First-principles data

formula & space group & system & theory & third-order force as a percentage of the second-order force for classical thermal displacements & percent 4-phonon contribution to τ⁻¹ of heat-carrying phonons & percentage of κ$_{lat}$ carried by phonon coherences \\
\hline
Mg4GeSi & R-3m & at 300 K & r2SCAN & 20 & 6 & 3 \\
Li2GeF6 & P321 & at 300 K & r2SCAN & 17 & 12 & 28 \\
Nd$_{3}$MnGaS$_{7}$ (neodymium manganese gallium sulfide) & P6$_{3}$ & temp. 300 K & r2SCAN & 18 & 4 & 12 \\
zinc-blende MgSe & F$\bar{4}$3m & temp. 300 K & r2SCAN+rVV10 & 22 & 17 & 1 \\
CaGe(PO$_{4}$)$_{2}$ & C2/c & temp. 300 K & r2SCAN & 13 & 11 & 11 \\